First-principles data

hybrid DFT (HSE06) run on baddeleyite-type HfO2, aluminum–aluminum complex (Al_Hf–Al_Hf) finished: (0/2−) charge transition level above the VBM = 1.77 eV, (0/2−) charge transition level below the CBM = 3.91 eV
DFT (r2SCAN) run on Cu2SiS3 in Cmc21 finished: conduction-band density-of-states effective mass = 1.5 m0, conduction-band effective DOS at 300 K = 4.8e+19 cm^-3, energy separation to the next conduction band = 0.30 eV, hole mass = 0.85 m0, valence band DOS mass = 1.3 m0, 300 K effective density of valence-band states N_V = 3.9e+19 cm^-3